DFT results

| Compound | Symmetry | System | Functional | Binding energy from the valence band top [eV] |
|---|---|---|---|---|
| Cs2Zr(IO3)6 | R-3 | O 1s core level | HSE06 | 527.19 |